Calculations on Y2NF3 [#122] with derived from HSE06, and from the study of self-trapping (r2SCAN+rVV10, with the carrier's self-interaction removed), with any spin-orbit correction yield a calculated separation of the self-trapped hole level from the CBM (any SOC correction included in the gap) of 2.98 eV.